Compound; Space group; System; Method; Median mean free path (MFP) of heat-conducting phonons [nm]; Median group speed of heat-conducting phonon modes [km/s]; Median phonon scattering time for heat-carrying modes [ps]
Sr3BiO3Cl3; Pnma; at 300 K; r²SCAN; 14; 1.7; 8.2
Ag₂BeSnTe₄; I-42m, no. 121; for T = 300 K; r2SCAN+rVV10; 40; 1.4; 24
zincblende gallium(III) phosphide; -; for T = 600 K; r²SCAN; 270; 3.3; 72
TiVO₃; R3c, no. 161; for T = 600 K; r2SCAN+U; 14; 4.0; 3.0
LiLaTiO4; P4/nmm; at 300 K; r²SCAN; 10; 3.2; 4.0
gallium oxychloride; Pmmn, no. 59; for T = 300 K; r2SCAN+rVV10; 62; 3.4; 19
Ir3Ge7; Im-3m; at 600 K; r²SCAN; 29; 2.8; 7.9
CsRbCa2Bi2; P4mm; at 300 K; r2SCAN+rVV10; 14; 1.5; 12
Ga₃AlN₄; Pm, no. 6; for T = 600 K; r²SCAN; 200; 4.3; 43
double perovskite LiLa₂OsO₆; -; for T = 300 K; r²SCAN; 38; 2.6; 11
SrCuSb; P63/mmc; at 600 K; r2SCAN+rVV10; 13; 2.2; 6.4
BaMn(PO₄)₂; C2/m, no. 12; for T = 300 K; r2SCAN+U; 4.9; 2.8; 2.0